{"formula": "C14H24Ge2", "sg": "C2/m", "case": "under 4 GPa", "xc": "HSE06+D3", "longest distance from H to its first shell of neighbours [Å]": 1.088, "change in volume [%]": -18.53}